First-principles data

HSE06 gives ε-tantalum nitride (P-62m, no. 189) (-1.6% biaxial strain in the (0001) plane) a minimum optical phonon frequency ω_min at the Γ point (imaginary modes negative) of 156.6 cm-1.

EAM (force field) gives Au3Cu (Pm-3m, no. 221) (-1.5% uniaxial strain along [111]) a minimum optical phonon frequency ω_min at the Γ point (imaginary modes negative) of 82.68 cm-1.

r2SCAN predicts that chalcopyrite silver indium sulfide (+1% uniaxial strain along [100]) has a minimum optical phonon frequency ω_min at the Γ point (imaginary modes negative) of 31.10 cm-1.

PBEsol gives Mo2SnTi (Ama2, no. 40) a minimum optical phonon frequency ω_min at the Γ point (imaginary modes negative) of 98.96 cm-1.

PBEsol gives Ag2LaSb2Sr (P-3m1, no. 164) a minimum optical phonon frequency ω_min at the Γ point (imaginary modes negative) of 54.53 cm-1.

spline MEAM (force field) gives open-framework silicon (Si24) (+1.6% uniaxial strain along [010], other dimensions held) a minimum optical phonon frequency ω_min at the Γ point (imaginary modes negative) of 69.05 cm-1.

r2SCAN+D3(BJ)-ATM gives LuO8ScV2 (I-4m2, no. 119) a minimum optical phonon frequency ω_min at the Γ point (imaginary modes negative) of 91.35 cm-1, a mean clamped-ion dielectric constant of 4.418, a polarization-averaged long-wavelength refractive index of 2.102 and a refractive index difference ne − no of 0.191.

PET-OMAD-S (machine-learned potential) gives Cd4S3Te (P3m1, no. 156) a minimum optical phonon frequency ω_min at the Γ point (imaginary modes negative) of 27.33 cm-1, a κl,avg (300 K) of 3.533 W/m·K, a phonon thermal conductivity κph in the plane normal to c at 300 K of 3.980 W/m·K, a phonon thermal conductivity along the c-axis at 300 K of 2.640 W/m·K and a κl,avg (300 K, no isotope scattering) of 3.608 W/m·K.